- Cu2FeSiS4 (space group Pmn21): r²SCAN shifted to the HSE06 gap computed absorption edge offset above E$_g$ 0.10 eV, direct absorption edge (α = 10 μm⁻¹) 2.85 eV, direct contribution to the absorption coefficient at 589 nm 0.00 per μm, ideal solar conversion efficiency of a 0.5 micron thick PV cell without phonon-assisted absorption 9.7 %
- Hf$_3$CO$_2$ (space group Immm, #71): r²SCAN lowest zone-centre optic mode frequency (negative when imaginary) 85.33 1/cm